First-principles data

cubic InAs(110)/hexagonal LiO(11$\bar{2}$0) by r2SCAN+rVV10 -> W$_{sep}$ 0.63 J/m2, shortest interfacial contact distance 2.26 Å, interface dipole potential 1.46 eV
Pr$_{3}$NbO$_{4}$Cl$_{6}$ in P6$_{3}$/m, #176 by r2SCAN meta-GGA (remark: has imaginary modes) -> lowest phonon frequency ω$_{min}$ (imaginary shown as negative) -108 cm-1, maximum phonon wavenumber 876 cm-1
PdAu2Ga8 in C2/m by r2SCAN meta-GGA -> Pd 4d electron count per atom (filled states) 9.2, DOS-weighted average of E − E$_{F}$ over occupied Pd 4d states -4.14 eV, Au 5d electron count per atom (filled states) 9.5, DOS-weighted average of E − E$_{F}$ over occupied Au 5d states -5.62 eV, Ga 4s electron count per atom (filled states) 1.2, DOS-weighted average of E − E$_{F}$ over occupied Ga 4s states -6.09 eV
Cu$_{3}$(P$_{2}$O$_{7}$)$_{2}$ in P2$_{1}$/c, #14 by r2SCAN meta-GGA -> magnetic polarization J 0.045 T, degree of spin polarisation at the Fermi energy -100 %
SnWMoS$_{6}$ in Cm, #8 by rVV10 -> E$_{f}$ -0.6 eV atom⁻¹
paraelectric potassium selenate by r2SCAN meta-GGA -> b-axis hole effective mass 5.2 m_e, effective hole mass parallel to a 9.1 m_e, m*$_{h}$,∥c 12 m_e
AcIn2PuTe4 in P2/m by r2SCAN+rVV10 -> electron effective mass m$_{e}$* along the b direction 5.1 m_e, electron effective mass at 14° from [101] 21 m_e, electron effective mass at 11° from [10$\bar{1}$] 49 m_e
Mg2SiO4 in I-42d by r2SCAN meta-GGA (remark: signs depend on the cell's orientation) -> d14 coefficient 10.2 pC/N, d36 coefficient 29.4 pC/N
Ba2PdAuBi2 in P-6m2 by r2SCAN+rVV10 -> Ba 5p electron count per atom (filled states) 6.0, DOS-weighted average of E − E$_{F}$ over occupied Ba 5p states -13.50 eV, Pd 4d electron count per atom (filled states) 9.5, DOS-weighted average of E − E$_{F}$ over occupied Pd 4d states -2.22 eV, Au 5d electron count per atom (filled states) 9.8, DOS-weighted average of E − E$_{F}$ over occupied Au 5d states -4.37 eV
RhVSe$_{4}$ in Cm, #8 by r2SCAN+rVV10 -> main component V$_{zz}$ of the EFG tensor at Rh 3.27 ×10²¹ V/m², EFG asymmetry parameter η at the Rh site 0.27, main component V$_{zz}$ of the EFG tensor at V -5.14 ×10²¹ V/m², EFG asymmetry parameter η at the V site 0.64, magnitude of the V quadrupole coupling constant 6.47 MHz, highest ν$_{NQR}$(V) 1.32 MHz
V2WO6 in P42/mnm, (110) surface by r2SCAN meta-GGA -> electron work function 5.0 eV
VWO$_{5}$ in P4/nmm, #129 by r2SCAN+U -> D$_{calc}$ 5.76 g cm⁻³, electronic density of states at the Fermi level N(E$_{F}$) 0.325 per eV per atom